crystal  space group  case  method  remark  result
Cu6NbWTe8  #115  -  r²SCAN+rVV10  -  energy above hull 40 meV/atom; cohesive energy 3.92 eV/atom; states at Fermi level 0.32 per eV per atom; unenhanced Sommerfeld coefficient 12.0 mJ/(mol K²); density 6.87 g/cm³; formation energy with spin-orbit coupling -0.161 eV/atom
Pd$_{2}$In$_{3}$:Fe,Sn (3 Fe_Pd per 8 Pd sites, 6 Sn_In per 12 In sites)  -  -  r2SCAN meta-GGA  it fails the test of stability  volume change on forming from the elements -7.22 %; heat of formation -0.2265 eV/atom; energy above competing phases 0.1252 eV/atom
Sc$_{6}$WO$_{12}$  R$\bar{3}$, #148  -  r2SCAN meta-GGA  -  isochoric heat capacity (50 K) 34 J/(mol K); isochoric heat capacity (100 K) 122 J/(mol K); isochoric heat capacity (200 K) 274 J/(mol K); isochoric heat capacity (298 K) 355 J/(mol K); isochoric heat capacity (600 K) 437 J/(mol K); isochoric heat capacity (1000 K) 460 J/(mol K)
Hf$_{4}$FeCo$_{2}$  R$\bar{3}$m, #166  -  r2SCAN meta-GGA  -  energy above hull 143 meV/atom; cohesive energy 5.80 eV/atom; states at Fermi level 0.57 per eV per atom; unenhanced Sommerfeld coefficient 9.38 mJ/(mol K²); density 12.27 g/cm³; formation energy with spin-orbit coupling -0.158 eV/atom
FeNi$_{7}$B$_{4}$  Cmm2, #35  -  PBEsol+DMFT  -  electronic heat capacity coefficient γ 40.86 mJ/(mol K²)
HfNbAg  I4mm, #107  -  PBEsol+DMFT  -  electronic heat capacity coefficient γ 4.653 mJ/(mol K²)
Zr$_{3}$Ni$_{3}$Al$_{2}$Ga  Amm2, #38  lattice parameters set to Zr$_{3}$Pt$_{3}$Al$_{2}$Ga values  PBEsol+DMFT  -  electronic heat capacity coefficient γ 11.385 mJ/(mol K²)
Ti$_{3}$Ta$_{2}$N$_{4}$  C2/m, #12  P = 4 GPa  PBEsol+DMFT  -  electronic heat capacity coefficient γ 8.550 mJ/(mol K²)
SrCaNb2O6  P4/mmm  1 + 1 superlattice  PBEsol+DMFT  -  electronic heat capacity coefficient γ 8.39 mJ/(mol K²)
Rh$_{4}$Sn$_{5}$  Fmmm, #69  -  r2SCAN meta-GGA  -  energy above hull 44 meV/atom; cohesive energy 4.65 eV/atom; states at Fermi level 0.33 per eV per atom; unenhanced Sommerfeld coefficient 7.11 mJ/(mol K²); density 9.51 g/cm³; formation energy with spin-orbit coupling -0.414 eV/atom
sinhalite (MgAlBO$_{4}$)  -  -  r2SCAN meta-GGA  -  isochoric heat capacity (50 K) 2.8 J/(mol K); isochoric heat capacity (100 K) 21.0 J/(mol K); isochoric heat capacity (200 K) 69.3 J/(mol K); isochoric heat capacity (298 K) 103.6 J/(mol K); isochoric heat capacity (600 K) 149.1 J/(mol K); isochoric heat capacity (1000 K) 164.5 J/(mol K)
Ti$_{3}$Sn  Pm$\bar{3}$m, #221  -  r²SCAN+DMFT at 600 K with a fixed double counting  -  magnetic ions' share of the states at the poorer edge of the gap by DMFT, taken as 0 if there is no gap or a wide band sets it 0.00 %; electronic heat capacity coefficient by DMFT 11.68 mJ/(mol K²)